Simulation summary

r2SCAN+rVV10 run on Bi3Sn (Pmm2, orthorhombic) finished: daylight through a 10 nm film = 15 %, width of hyperbolic range = 0.00 eV, mean interband ε2 from 800 to 2500 nm = 70
r2SCAN+rVV10 run on AsAu2BaSe4 (I222, orthorhombic) finished: daylight through a 10 nm film = 47 %, width of hyperbolic range = 0.01 eV, mean interband ε2 from 800 to 2500 nm = 2.8